Q: What does r²SCAN+U give for VRuAlO5 (#14)?
A: The magnetic moment per formula unit is 0.00 μB.

Q: What does r2SCAN give for Sc3Cu (Immm)?
A: The net moment is 0.00 μB/formula unit.

Task: estimate the PBE+U result for AlNiBaF7 (#15) (remark: another spin order may be lower).
Answer: total magnetic moment per formula unit 2.0 μ_B

Q: What does r2SCAN give for CuCaSi (#187)?
A: The total spin moment is 0.00 μB/formula unit.